Calculated properties

r2SCAN meta-GGA run on InSr₃ [P4/mmm] (remark: metallic, and in good metals electrons carry most of the heat) finished: electronic thermal conductivity by Wiedemann Franz at 300 K = 23 W/(m K), bulk over shear modulus = 1.52, longitudinal sound speed = 3.10 km/s, transverse sound speed = 1.84 km/s, mean sound speed = 2.03 km/s, Debye temperature = 171 K, minimum lattice thermal conductivity = 0.30 W/(m K)
r2SCAN+rVV10 run on Re₃Se₄F [P-1] finished: volume = 20.2 Å³/atom
PET-MAD-S 1.6 (machine-learned potential) run on YLa₅P₂S₄ [P1] finished: energy of formation = -2.26 eV/atom
r2SCAN+rVV10 run on RbCs₂Ge₂Cl₇ [C2/m] finished: electrons per atom (filled shells, Ge 4p) = 1.6, electrons per atom (filled shells, Cl 3p) = 5.5, band centre from the valence band top (filled shells, Cl 3p) = -3.35 eV
r2SCAN meta-GGA run on Y2CuGe4O12 [P-1], at 300 K finished: frequency below which heat is carried (50%) = 56 cm-1, frequency below which heat is carried (90%) = 214 cm-1
r2SCAN with HSE06 band edges run on Na2Ca3B5O8(SO4)2(OH)2Cl [C2/c], Si on B's site, site 8f at 0.17 0.01 0.82 finished: zero phonon line (hole capture at charge -1) = 5.17 eV, relaxation energy (hole capture at charge -1) = 2.36 eV, mean phonon energy (hole capture at charge -1) = 69 meV, classical barrier to nonradiative capture (hole capture at charge -1) = 0.84 eV, emission peak if radiative (hole capture at charge -1) = 2.81 eV, emission width at 300 K (hole capture at charge -1) = 1.02 eV
r2SCAN meta-GGA run on M'-type yttrium tantalate, +1% (100) biaxial strain finished: energy relative to the unstrained cell = 2.093 meV/atom, mean in-plane stress, positive in tension = 2.690 GPa
revPBE+D3 run on palmierite-type barium orthovanadate finished: energy of formation = -2.84 eV/atom